crystal; symmetry; theory; remark; result
IrCu; P-6m2; DFT (PBE); -; volume of the unit cell (Z = 1) 27.06 Å³
Hf2CuSi4; Cmcm; DFT (r2SCAN); -; "volume of the unit cell (Z = 4) 434.6 Å³; volume per atom 15.52 Å³"
InTe; Fm-3m; r²SCAN+rVV10; -; "volume of the unit cell 237.2 Å³; number of atoms in the cell 8"
NaHF2; R-3m; optB88-vdW; -; "volume of the unit cell (hexagonal axes) 145.8 Å³; number of atoms in the cell 12"
PtSSe; Pmn21; vdW-DF3-opt2; -; "volume of the unit cell 244.4 Å³; number of formula units Z 4"
CuZnO2; P-4m2; DFT (PBE); -; volume of the unit cell (Z = 1) 48.14 Å³
Tl2Ag2ThTe4; C2/m; r²SCAN+rVV10; -; volume of the unit cell (18 atoms) 555.1 Å³
Ga6N3P2As; Pmm2; DFT (PBEsol); -; "volume of the unit cell 187.7 Å³; number of atoms in the cell 12; volume per atom 15.64 Å³"
K3Li2I5; Imm2; DFT (r2SCAN); -; "volume of the unit cell 798.8 Å³; number of atoms in the cell 20"
ZrAuIn; F-43m; DFT (PBEsol); -; volume of the unit cell (12 atoms) 264.7 Å³
CoNi3Si4; R3; r²SCAN+rVV10; -; "volume of the unit cell (hexagonal axes) 260.0 Å³; number of atoms in the cell 24"
Nb5Mo3; P4/mmm; DFT (r2SCAN); -; volume of the unit cell (8 atoms) 136.0 Å³
Sr2CrSbO6; C2/m; HISS; -; "volume of the unit cell 239.8 Å³; number of atoms in the cell 20"
TaWIr6; P4/mmm; mBEEF; -; volume of the unit cell (8 atoms) 112.9 Å³
Cs2PdPt2S4; Cmcm; r²SCAN+rVV10; -; volume of the unit cell (36 atoms) 939.2 Å³
SbFeNi2O6; R3; DFT (PBE); -; "volume of the unit cell (hexagonal axes, 30 atoms) 312.7 Å³; volume per atom 10.42 Å³"
TiSi2O6; C2; DFT (PBEsol); -; volume of the unit cell (Z = 2) 265.6 Å³
Ti4C3O; Cmmm; DFT (r2SCAN); -; "volume of the unit cell (16 atoms) 160.3 Å³; volume per atom 10.02 Å³"
YbGa2; P63/mmc; DFT (r2SCAN); -; "volume of the unit cell 120.5 Å³; number of formula units Z 2"
K3Tm3ZrS8; R-3m; r²SCAN+rVV10; -; "volume of the unit cell (hexagonal axes) 1156 Å³; number of formula units Z 3"
CBr4N2S3; Pna21; r²SCAN+D4; -; volume of the unit cell (Z = 4) 955.2 Å³
Pt3Ni2In; P4/mmm; DFT (LDA); doubtful: the cells may be in different spin or electronic states, so their differences needn't come from the stated change; "volume of the unit cell (Z = 1) 83.46 Å³; volume per atom 13.91 Å³"
Pd3Zn; Pm-3m; hybrid DFT (HSE06); -; "volume of the unit cell 58.65 Å³; number of formula units Z 1; volume per atom 14.66 Å³"
Mo2Se3Te; P-3m1; PBE+D3(BJ); -; volume of the unit cell (12 atoms) 248.2 Å³